Computed values

* SrPuO2I (P21/m): r2SCAN+rVV10 shifted to the HSE06 gap direct absorption edge (α = 1 μm⁻¹) 2.92 eV, computed offset of the absorption onset above the band gap 0.01 eV, direct absorption edge (α = 10 μm⁻¹) 3.76 eV, absorption coefficient at 589 nm from direct transitions 0.00 per μm, ideal PCE at 0.5 μm absorber thickness (direct transitions only) 4.5 %
* copper niobate (C2/m, no. 12): r2SCAN shifted to the HSE06 gap direct absorption edge (α = 1 μm⁻¹) 3.88 eV, computed offset of the absorption onset above the band gap 0.31 eV, direct absorption edge (α = 10 μm⁻¹) 4.37 eV, absorption coefficient at 589 nm from direct transitions 0.00 per μm, ideal PCE at 0.5 μm absorber thickness (direct transitions only) 0.1 %
* Cl4 F2 Rb2 Zr1 (C2/m, no. 12): r2SCAN+rVV10 shifted to the HSE06 gap direct absorption edge (α = 1 μm⁻¹) 5.31 eV, computed offset of the absorption onset above the band gap 0.22 eV, direct absorption edge (α = 10 μm⁻¹) 5.39 eV, absorption coefficient at 589 nm from direct transitions 0.00 per μm, ideal PCE at 0.5 μm absorber thickness (direct transitions only) 0.0 %
* Nd3 O7 Sb1 (Cmcm, no. 63): r2SCAN shifted to the HSE06 gap (remark: 4f levels left out) direct absorption edge (α = 1 μm⁻¹) 5.15 eV, computed offset of the absorption onset above the band gap 0.53 eV, direct absorption edge (α = 10 μm⁻¹) 5.95 eV, absorption coefficient at 589 nm from direct transitions 0.00 per μm, ideal PCE at 0.5 μm absorber thickness (direct transitions only) 0.0 %
* Cs1 Ga2 H8 Na1 (R-3, no. 148): r2SCAN shifted to the HSE06 gap direct absorption edge (α = 1 μm⁻¹) 6.44 eV, computed offset of the absorption onset above the band gap 0.21 eV, direct absorption edge (α = 10 μm⁻¹) 6.61 eV, absorption coefficient at 589 nm from direct transitions 0.00 per μm, ideal PCE at 0.5 μm absorber thickness (direct transitions only) 0.0 %
* As1 F6 K1 Pb1 (P3, no. 143): r2SCAN shifted to the HSE06 gap + spin-orbit coupling direct absorption edge (α = 1 μm⁻¹) 6.25 eV, computed offset of the absorption onset above the band gap 0.71 eV, direct absorption edge (α = 10 μm⁻¹) 6.31 eV, absorption coefficient at 589 nm from direct transitions 0.00 per μm, ideal PCE at 0.5 μm absorber thickness (direct transitions only) 0.0 %
* Ba4 Fe1 O8 Ta1 (Cmmm, no. 65): r2SCAN+U shifted to the HSE06 gap direct absorption edge (α = 1 μm⁻¹) 3.70 eV, computed offset of the absorption onset above the band gap 0.52 eV, direct absorption edge (α = 10 μm⁻¹) 4.14 eV, absorption coefficient at 589 nm from direct transitions 0.00 per μm, ideal PCE at 0.5 μm absorber thickness (direct transitions only) 0.5 %
* barium titanate (P21/m, no. 11): r2SCAN shifted to the HSE06 gap direct absorption edge (α = 1 μm⁻¹) 5.47 eV, computed offset of the absorption onset above the band gap 0.20 eV, direct absorption edge (α = 10 μm⁻¹) 5.68 eV, absorption coefficient at 589 nm from direct transitions 0.00 per μm, ideal PCE at 0.5 μm absorber thickness (direct transitions only) 0.0 %